Computed values

When TiTaRh in Cmcm is calculated with DFT (r2SCAN), the energy above hull is 53 meV/atom, the cohesive energy is 6.54 eV/atom, the states at Fermi level is 0.85 per eV per atom, the unenhanced Sommerfeld coefficient is 6.03 mJ/(mol K²), the density is 11.57 g/cm³ and the formation energy with spin-orbit coupling is -0.513 eV/atom.
We ran DFT (r2SCAN) on Mg14ZnSn in P-6m2, no. 187 and found that its energy above hull is 47 meV/atom, its cohesive energy is 1.81 eV/atom, its states at Fermi level is 0.38 per eV per atom, its unenhanced Sommerfeld coefficient is 14.2 mJ/(mol K²), its density is 2.49 g/cm³ and its formation energy with spin-orbit coupling is -0.017 eV/atom.
We ran DFT (r2SCAN) on MgCu2Si2 in I4/mmm and found that its energy above hull is 80 meV/atom, its cohesive energy is 3.85 eV/atom, its states at Fermi level is 0.32 per eV per atom, its unenhanced Sommerfeld coefficient is 3.75 mJ/(mol K²) and its density is 4.63 g/cm³.
We ran DFT (r2SCAN) on BaPt4Al4 in I4/m and found that its energy above hull is 32 meV/atom, its cohesive energy is 5.38 eV/atom, its states at Fermi level is 0.31 per eV per atom, its unenhanced Sommerfeld coefficient is 6.57 mJ/(mol K²), its density is 9.58 g/cm³ and its formation energy with spin-orbit coupling is -1.002 eV/atom.
When SrMg3Pd2 in P6/mmm, no. 191 is calculated with DFT (r2SCAN), the energy above hull is 40 meV/atom, the cohesive energy is 3.02 eV/atom, the states at Fermi level is 0.40 per eV per atom, the unenhanced Sommerfeld coefficient is 5.64 mJ/(mol K²) and the density is 4.70 g/cm³.
We ran DFT (r2SCAN) on CrZn2Al8 in C2/m, no. 12 and found that its energy above hull is 56 meV/atom, its cohesive energy is 3.21 eV/atom, its states at Fermi level is 0.35 per eV per atom, its unenhanced Sommerfeld coefficient is 9.0 mJ/(mol K²) and its density is 3.92 g/cm³.
We ran DFT (r2SCAN) on Ta12Sn3As in Pmmm, no. 47 and found that its energy above hull is 53 meV/atom, its cohesive energy is 6.87 eV/atom, its states at Fermi level is 0.99 per eV per atom, its unenhanced Sommerfeld coefficient is 37.3 mJ/(mol K²), its density is 14.9 g/cm³ and its formation energy with spin-orbit coupling is -0.119 eV/atom.
When Hf2Cr3Co in C2/m, no. 12 is calculated with DFT (r2SCAN), the energy above hull is 128 meV/atom, the cohesive energy is 4.66 eV/atom, the states at Fermi level is 0.69 per eV per atom, the unenhanced Sommerfeld coefficient is 9.84 mJ/(mol K²), the density is 10.44 g/cm³ and the formation energy with spin-orbit coupling is -0.014 eV/atom.
When SrMgInGe2 in I-4m2, no. 119 is calculated with DFT (r2SCAN), the energy above hull is 31 meV/atom, the cohesive energy is 3.17 eV/atom, the states at Fermi level is 0.31 per eV per atom, the unenhanced Sommerfeld coefficient is 3.65 mJ/(mol K²) and the density is 5.11 g/cm³.
We ran DFT (r2SCAN) on Mg2Pt9Sn in P4/mmm, no. 123 and found that its energy above hull is 3 meV/atom, its cohesive energy is 5.37 eV/atom, its states at Fermi level is 0.74 per eV per atom, its unenhanced Sommerfeld coefficient is 21.0 mJ/(mol K²), its density is 17.13 g/cm³ and its formation energy with spin-orbit coupling is -0.515 eV/atom.
We ran DFT (r2SCAN) on Zr2Co5B4 in Fmmm, no. 69 and found that its energy above hull is 105 meV/atom, its cohesive energy is 5.91 eV/atom, its states at Fermi level is 0.42 per eV per atom, its unenhanced Sommerfeld coefficient is 10.8 mJ/(mol K²) and its density is 7.55 g/cm³.
When Ni3PdTe8 in C2/m is calculated with r²SCAN+rVV10, the energy above hull is 40 meV/atom, the cohesive energy is 3.50 eV/atom, the states at Fermi level is 0.51 per eV per atom, the unenhanced Sommerfeld coefficient is 14.4 mJ/(mol K²), the density is 7.40 g/cm³ and the formation energy with spin-orbit coupling is -0.234 eV/atom.
We ran DFT (r2SCAN) on Pt4GaGe in P4/mmm and found that its energy above hull is 0.0 meV/atom, its cohesive energy is 5.43 eV/atom, its states at Fermi level is 0.14 per eV per atom, its unenhanced Sommerfeld coefficient is 1.98 mJ/(mol K²), its density is 15.59 g/cm³ and its formation energy with spin-orbit coupling is -0.476 eV/atom.
We ran r²SCAN+rVV10 on LaInAs in P4/nmm, no. 129 and found that its energy above hull is 54 meV/atom, its cohesive energy is 4.48 eV/atom, its states at Fermi level is 0.30 per eV per atom, its unenhanced Sommerfeld coefficient is 2.13 mJ/(mol K²) and its density is 6.45 g/cm³.
We ran r²SCAN+rVV10 on La2N in P-3m1, no. 164 and found that its energy above hull is 45 meV/atom, its cohesive energy is 5.45 eV/atom, its states at Fermi level is 0.80 per eV per atom, its unenhanced Sommerfeld coefficient is 5.64 mJ/(mol K²) and its density is 6.23 g/cm³.
When WCoNi in Imm2, no. 44 is calculated with DFT (r2SCAN), the energy above hull is 99 meV/atom, the cohesive energy is 5.71 eV/atom, the states at Fermi level is 0.29 per eV per atom, the unenhanced Sommerfeld coefficient is 2.01 mJ/(mol K²), the density is 13.61 g/cm³ and the formation energy with spin-orbit coupling is 0.078 eV/atom.
We ran DFT (r2SCAN) on La2Rh4Sb3 in Cmce, no. 64 and found that its energy above hull is 44 meV/atom, its cohesive energy is 5.01 eV/atom, its states at Fermi level is 0.62 per eV per atom, its unenhanced Sommerfeld coefficient is 13.05 mJ/(mol K²), its density is 9.43 g/cm³ and its formation energy with spin-orbit coupling is -0.865 eV/atom.
When MgCu4Ga in F-43m is calculated with DFT (r2SCAN), the energy above hull is 72 meV/atom, the cohesive energy is 3.44 eV/atom, the states at Fermi level is 0.44 per eV per atom, the unenhanced Sommerfeld coefficient is 6.24 mJ/(mol K²) and the density is 7.19 g/cm³.
When Cu2InSnSe4 in I-42m is calculated with r²SCAN+rVV10, the energy above hull is 85 meV/atom, the cohesive energy is 3.52 eV/atom, the states at Fermi level is 0.39 per eV per atom, the unenhanced Sommerfeld coefficient is 7.28 mJ/(mol K²), the density is 5.59 g/cm³ and the formation energy with spin-orbit coupling is -0.371 eV/atom.
When Mg3HfPd4 in P4/mmm, no. 123 is calculated with DFT (r2SCAN), the energy above hull is 17 meV/atom, the cohesive energy is 4.19 eV/atom, the states at Fermi level is 0.47 per eV per atom, the unenhanced Sommerfeld coefficient is 8.80 mJ/(mol K²), the density is 8.50 g/cm³ and the formation energy with spin-orbit coupling is -0.701 eV/atom.
When CaAu4Ga4 in P42/nmc, no. 137 is calculated with DFT (r2SCAN), the energy above hull is 61 meV/atom, the cohesive energy is 3.39 eV/atom, the states at Fermi level is 0.35 per eV per atom, the unenhanced Sommerfeld coefficient is 7.47 mJ/(mol K²), the density is 10.4 g/cm³ and the formation energy with spin-orbit coupling is -0.393 eV/atom.
We ran DFT (r2SCAN) on ThRu4B4 in I41/acd and found that its energy above hull is 0.0 meV/atom, its cohesive energy is 6.79 eV/atom, its states at Fermi level is 0.13 per eV per atom, its unenhanced Sommerfeld coefficient is 2.70 mJ/(mol K²), its density is 10.49 g/cm³ and its formation energy with spin-orbit coupling is -0.583 eV/atom.
We ran DFT (r2SCAN) on ScAgGaSn in Pmmm and found that its energy above hull is 48 meV/atom, its cohesive energy is 3.62 eV/atom, its states at Fermi level is 0.33 per eV per atom, its unenhanced Sommerfeld coefficient is 3.12 mJ/(mol K²), its density is 7.29 g/cm³ and its formation energy with spin-orbit coupling is -0.373 eV/atom.
We ran DFT (r2SCAN) on Ba3Cu2Ge4 in C2/m, no. 12 and found that its energy above hull is 29 meV/atom, its cohesive energy is 3.80 eV/atom, its states at Fermi level is 0.65 per eV per atom, its unenhanced Sommerfeld coefficient is 13.77 mJ/(mol K²) and its density is 5.76 g/cm³.